- orthorhombic niobium (space group Fddd): WC N(E) within ~0.2 eV of E_F 1.105 states/eV per atom, ⟨v_F⟩ 5.645 10⁵ m/s
- rhombohedral Ru3Te2 (space group R32): r2SCAN meta-GGA N(E) within ~0.2 eV of E_F 1.208 states/eV per atom
- monoclinic WTiZr2Si4 (space group Pm): DFT-LDA N(E) within ~0.2 eV of E_F 0.548 states/eV per atom
- tetragonal Ru4La2GeSb3 (space group P-4m2): revTPSS (remark: doubtful) N(E) within ~0.2 eV of E_F 0.749 states/eV per atom
- orthorhombic Cd2Cu2SSe3 (space group Cmmm): r2SCAN meta-GGA N(E) within ~0.2 eV of E_F 0.482 states/eV per atom
- monoclinic YMg5 (space group C2/m): HSE06 hybrid DFT N(E) within ~0.2 eV of E_F 0.400 states/eV per atom
- tetragonal In4Ag (space group I4/m): WC N(E) within ~0.2 eV of E_F 0.449 states/eV per atom
- hexagonal copper diselenide (space group P6_3/mmc): r2SCAN+SOC N(E) within ~0.2 eV of E_F 0.500 states/eV per atom
- Sb2B2P3As (space group P3m1): r2SCAN meta-GGA N(E) within ~0.2 eV of E_F 0.225 states/eV per atom
- CsCl-type FeCo, +1.6% [001] uniaxial strain, lateral dimensions fixed: mTASK N(E) within ~0.2 eV of E_F 0.164 states/eV per atom, ⟨v_F⟩ 11.36 10⁵ m/s, DOS spin polarization near E_F 35.58 %, max. atomic spin moment m_s 3.137 Bohr magnetons; vs expt.: unstrained FeCo (CuZn type, Pm-3m): ordered moment = 3 μB (for Fe, ordered state)
- hexagonal CuY2As2 (space group P6_3/mmc), (11-20) surface plane, 4.1 Å thick layer: r2SCAN meta-GGA N(E) within ~0.2 eV of E_F 0.534 states/eV per atom
- cubic GaCuAgIr (space group F-43m), fixed IrPdCuGa cell: AM05 N(E) within ~0.2 eV of E_F 0.358 states/eV per atom, ⟨v_F⟩ 7.513 10⁵ m/s
- cubic AlPt3 (space group Fm-3m), fixed Cu3Al cell: DFT (PBEsol) N(E) within ~0.2 eV of E_F 0.480 states/eV per atom, ⟨v_F⟩ 4.602 10⁵ m/s
- MgInB4 (space group P6/mmm): DFT (PBEsol) N(E) within ~0.2 eV of E_F 0.169 states/eV per atom
- TaFe4Hg (space group F-43m), on the lattice of TaFe4Zn: SOGGA11 N(E) within ~0.2 eV of E_F 0.830 states/eV per atom, DOS spin polarization near E_F -5.94 %, max. atomic spin moment m_s 1.589 Bohr magnetons
- trigonal Nb2Ta2CN (space group P-3m1), fixed Ta2Mo2CN cell: r2SCAN meta-GGA N(E) within ~0.2 eV of E_F 0.350 states/eV per atom, Drude plasma energy ħω_p averaged over directions 5.274 eV, intraband plasma energy for polarisation parallel to the basal plane 5.033 eV, c-axis unscreened plasma energy 5.725 eV, orientation-averaged ρλ product 11.44 10⁻¹⁶ Ω m², ρλ perpendicular to the c-axis 12.08 10⁻¹⁶ Ω m²
- orthorhombic Sn2PtCdO6 (space group Cmmm), uniaxially strained by -0.75% along [001]: r2SCAN meta-GGA N(E) within ~0.2 eV of E_F 0.061 states/eV per atom, E_strain 0.531 meV/atom, uniaxial stress (+ tensile, − compressive) -1.810 GPa
- orthorhombic AgPdHf4 (space group Cmmm): HISS+SOC N(E) within ~0.2 eV of E_F 0.459 states/eV per atom
- orthorhombic Ni5Re (space group Cmmm): OFR2 N(E) within ~0.2 eV of E_F 1.017 states/eV per atom
- tetragonal CuPt5P (space group P4/mmm): DFT (PBEsol) N(E) within ~0.2 eV of E_F 0.772 states/eV per atom
- tetragonal Pd2FeMn3 (space group P4/mmm): DFT (PBEsol) N(E) within ~0.2 eV of E_F 0.793 states/eV per atom, DOS spin polarization near E_F 20.34 %, max. atomic spin moment m_s 3.758 Bohr magnetons, MAE (positive for easy axis) 0.032 meV/atom, magnetocrystalline anisotropy energy density (positive for an easy axis) 0.398 MJ/m³, μ_orb of the most magnetic element 0.014 Bohr magnetons
- tetragonal In2HgPt3 (space group P4/mmm), biaxially strained by +4.5% in the (001) plane, cell otherwise fixed: r2SCAN meta-GGA N(E) within ~0.2 eV of E_F 0.440 states/eV per atom, E_strain 57.28 meV/atom, mean in-plane stress (negative in compression) 9.883 GPa
- orthorhombic MoLiPO (space group Pmma), biaxially strained by +2.4% in the (100) plane, cell otherwise fixed: revTPSS N(E) within ~0.2 eV of E_F 0.632 states/eV per atom
- Sr2Pd3ZnGe4 (space group P-4m2), +0.5% uniaxial strain along [001]: DFT (PBEsol) N(E) within ~0.2 eV of E_F 0.452 states/eV per atom, E_strain 0.145 meV/atom, uniaxial stress (+ tensile, − compressive) 0.323 GPa
- tetragonal TaTi2N3 (space group I4/mmm): DFT-LDA N(E) within ~0.2 eV of E_F 0.406 states/eV per atom
- ErCu4Zn (space group F-43m): HISS N(E) within ~0.2 eV of E_F 0.350 states/eV per atom, DOS spin polarization near E_F 0.19 %, max. atomic spin moment m_s 3.022 Bohr magnetons
- Pt2AuTe6 (space group P-31m): HSE06 hybrid DFT N(E) within ~0.2 eV of E_F 0.393 states/eV per atom
- rhombohedral SnInAg (space group R3m), (11-20) surface plane, 6.7 Å thick layer: HSE06 hybrid DFT (remark: doubtful) N(E) within ~0.2 eV of E_F 0.209 states/eV per atom
- fluorite-type lanthanum dihydride (space group Fm-3m), under biaxial strain of +2% in the (110) plane: HISS N(E) within ~0.2 eV of E_F 0.247 states/eV per atom, ⟨v_F⟩ 6.574 10⁵ m/s, E_strain 5.460 meV/atom, mean in-plane stress (negative in compression) 2.852 GPa
- hexagonal Ta2P (space group P-62m): DFT (PBEsol) N(E) within ~0.2 eV of E_F 0.451 states/eV per atom, G_Hill 97.80 GPa, isotropic Young's modulus in the Voigt–Reuss–Hill (VRH) scheme 258.3 GPa, C11 346.9 GPa, C12 202.8 GPa, C13 173.0 GPa
- Al2NP (space group P-4m2), -1.6% uniaxial strain along [100]: r2SCAN meta-GGA (remark: doubtful: the average over energy may be far from the value at the Fermi level itself, and can even change the other way) N(E) within ~0.2 eV of E_F 0.081 states/eV per atom
- Au5Sn (space group R32), -1.5% biaxial strain in the (11-20) plane: r2SCAN meta-GGA N(E) within ~0.2 eV of E_F 0.273 states/eV per atom, mean in-plane stress (negative in compression) -1.795 GPa